DFT results

SrWON2 (No. 1), positive charge carriers (holes); r2SCAN + SOC (remark: The undoped crystal's own electrons and holes change the coefficient by 10 μV/K or more up to 10¹⁹ per cm³ at 900 K, and the second set's often at heavier doping and lower temperature too. Those values hang on the gap, and on giving electrons and holes the same relaxation time. r2SCAN usually makes a gap too narrow. HSE06 gives these bands a gap of 1.41 eV); S (600 K, doping 1e+18 cm⁻³): 672 μV K⁻¹; S (600 K, doping 1e+19 cm⁻³): 481 μV K⁻¹; S (600 K, doping 1e+20 cm⁻³): 284 μV K⁻¹; S (600 K, doping 1e+21 cm⁻³): 97 μV K⁻¹
Ce6Os2Pb (C2/m); r²SCAN; plasma frequency: 1.62 eV; square root of the mean-square Fermi velocity: 1.22 ×10⁵ m/s; product of resistivity and mean free path: 28.8 ×10⁻¹⁶ Ω m²; lowest free-carrier plasma energy: 1.37 eV; ħω_p (max): 1.88 eV; ρλ along the most favorable axis: 23.4 ×10⁻¹⁶ Ω m²
bilayer with W0.75Mo0.25S2 on top of ZrS2; r2SCAN+rVV10 with HSE06 band edges (remark: this method failed a lab check: barrier for holes); VBO (ZrS2 relative to W0.75Mo0.25S2): -0.989 eV
EuDyPd2In4 (Amm2); r²SCAN; magnetic moment at the europium sites with the 4f moments of dysprosium omitted: 6.78 μB; site moments without the 4f moments of Dy (Dy): 0.03 μB
Mn2GeSe4 olivine; HSE06; theoretical VBM–CBM gap: 1.39 eV
MnIr3 (No. 47); r²SCAN; Mn-3d N(EF) per eV per Mn atom: 0.49; Ir-5d N(EF) per eV per Ir atom: 0.73
perovskite Ti3AlC(100)/cubic PbS(100) stack; r2SCAN+rVV10; minimum atom–atom distance between film and substrate: 2.38 Å
Lu2TiO5 (Pnma); r²SCAN (remark: without LO-TO splitting); ω_max(Γ): 755 cm-1
NiAuSn6 (No. 12); optPBE-vdW; theoretical VBM–CBM gap: 0.00 eV
Nb2CrMn (No. 123); r²SCAN; net magnetic moment μ: 0.15 μB per atom
Li2MgPdF6 (P1); r²SCAN; formation energy per atom: -2.77 eV atom⁻¹
K3NpO2F5 (I41/a), F 1s core level, reference: LiF, in space group 225; r²SCAN; core-level shift (CLS): 1.12 eV; initial-state component of the XPS chemical shift: 2.28 eV; screening contribution to the core-level shift: -1.16 eV